First-principles data

With DFT (PBEsol), we obtain for IrN2 (space group Pnnm) a volume of the unit cell of 54.04 Å³ and a number of formula units Z of 2. Calculations on carborundum (SiC) (space group #187) with DFT (PBEsol) yield a unit cell volume of 43.66 Å³ and a number of atoms in the cell of 4. Calculations on WMn (space group #65) with PET-OMat-S (machine-learned potential) yield a unit cell volume of 55.69 Å³, a number of formula units Z of 2 and a volume per atom of 13.92 Å³. Calculations on Mn4Co3GaC (space group I4mm) with r2SCAN meta-GGA yield a conventional cell volume of 212.9 Å³ and a number of formula units Z of 2. Calculations on La2Rh4ZnIn5 (space group #65) with HSEsol yield a unit-cell volume of 488.4 Å³ and a number of atoms in the cell of 24. Calculations on Ti2NbAu (space group #225) with r2SCAN meta-GGA yield a unit cell volume (Z = 4) of 264.6 Å³. Calculations on CaCl2F8 (space group #124) with r2SCAN meta-GGA yield a unit cell volume (22 atoms) of 345.0 Å³. With BEEF-vdW, we obtain for MgCuAgSiSe4 (space group #82) a unit cell volume of 394.6 Å³ and a number of atoms in the cell of 16.